{"formula": "AuCoP", "sg": "P4/nmm", "xc": "PBEsol+DMFT", "Sommerfeld coefficient γ [mJ/(mol K²)]": 4.617}